Computed values

r2SCAN+rVV10 gives CaAl2Br8 (space group C2/c) a size of the Al NMR quadrupolar coupling CQ of 4.93 MHz and a frequency of the uppermost Al NQR line of 1.47 MHz.
r²SCAN predicts that ZnIrTeO6 (space group P-31c) has an occupation n_3d per Zn atom of 9.9, a Zn 3d-band center vs. VBM (occupied states) of -5.57 eV, an occupation n_5d per Ir atom of 6.7, an Ir 5d-band center vs. VBM (occupied states) of -3.42 eV, an occupation n_5s per Te atom of 0.8 and a Te 5s-band center vs. VBM (occupied states) of -10.55 eV.
r2SCAN+U predicts that a (001)-oriented MnSeO₃ surface (space group Pnma, no. 62) has a surface ionization energy of 6.01 eV.
GW (G₀W₀@r2SCAN) predicts that Rb₂CuNbTe₄ (space group Fddd, no. 70) (start: r²SCAN) has a theoretical energy band gap of 1.45 eV.
r²SCAN gives ScSbO₄ (space group I4₁md, no. 109) a total magnetic moment per atom of 0.00 μB per atom.
r2SCAN+D3(BJ)-ATM gives C₂N₂O₆Se₂ (space group C2/c, no. 15) (same cell size and shape as C₂N₂O₆S₂) an electron band mass of 0.85 mₑ.
r2SCAN with HSE06 band edges predicts that the point defect Sb_Sn in ordered Sn₀.₈₇₅Ge₀.₁₂₅O₂ (space group Immm, no. 71) (Wyck. 2a, frac. coords. 0 0 0, most defect-favoring growth limit) (remark: further charges may be stable) has a defect formation energy at the valence band maximum (q = +1) of -2.93 eV.
r²SCAN predicts that the point defect V_Ti⁰ in pseudobrookite-type MgTi₂O₅ (titanium chemical potential at its upper limit) has a variation of the total magnetic moment of 0.0 μ_B.
HSE06 gives the point defect Ce_Zr in ordered Hf₀.₅Zr₀.₅O₂ (space group P2₁, no. 4) a transition level ε(0/-) measured from the VBM of 3.37 eV, a transition level ε(0/-) measured down from the CBM of 2.37 eV, a transition level ε(-/2-) measured from the VBM of 5.61 eV and a transition level ε(-/2-) measured down from the CBM of 0.13 eV.
r2SCAN+rVV10 with HSE06 band edges predicts that Sb on Se's site in Mg2P2Se6 (space group R-3) has a full width at half maximum of the emission band at 300 K for electron capture at charge 0 of 0.36 eV.
r²SCAN gives CaYPdCu (space group Amm2) an occupation n_4d per Y atom of 2.0, a DOS-weighted average of E − EF over occupied Y 4d states of -2.03 eV, an occupation n_4d per Pd atom of 9.5, a DOS-weighted average of E − EF over occupied Pd 4d states of -3.37 eV, an occupation n_3d per Cu atom of 9.8 and a DOS-weighted average of E − EF over occupied Cu 3d states of -3.04 eV.
r²SCAN gives ZrPdSn (space group F4̄3m, no. 216) (remark: without LO-TO splitting) a highest phonon wavenumber at q = 0 (without LO–TO splitting) of 196 1/cm.
r²SCAN predicts that CaCo₂Zn₃ (space group P6/mmm, no. 191) has a D_calc of 6.11 g/cm3, an energy relative to competing phases of 131 meV atom⁻¹, a cohesion energy of 2.72 eV atom⁻¹ and a total DOS at the Fermi energy of 0.35 per eV per atom.
r²SCAN predicts that scandium vacancy migration in bixbyite Sc₂O₃ (3- charge state) (remark: not checked against measurements) has a 2NN hop barrier (d = 3.26 Å) of 2.68 eV.
r²SCAN gives PdNi2B (space group Cmcm) (-1% biaxial strain in the (001) plane) a reflectance R at λ = 589 nm of 63.22 %, a RI at 589 nm of 2.264, an absorption index k at 589 nm of 3.737, a RI at 193 nm of 1.598 and an absorption index k at 193 nm of 1.769.
r2SCAN+rVV10 gives Rb₃Np₂PuTe₆ (space group P3̄1m, no. 162) an occupation n_5f per Pu atom of 5.4, a Pu 5f-band center vs. VBM (occupied states) of -0.85 eV, an occupation n_5s per Te atom of 1.7, a Te 5s-band center vs. VBM (occupied states) of -10.38 eV, an occupation n_5p per Te atom of 4.7 and a Te 5p-band center vs. VBM (occupied states) of -2.03 eV.